According to r²SCAN, from the optical spectrum, GaMo$_4$O$_6$ in P4/mbm has a Drude plasma frequency of 3.09 eV.

At the r²SCAN, from the optical spectrum level, ScTh4O4S5 in I4/mmm shows a Drude plasma frequency of 2.28 eV.

According to r²SCAN+rVV10, from the optical spectrum, In$_4$SbTe$_3$ in Pm$\bar{3}$m has a Drude plasma frequency of 6.16 eV.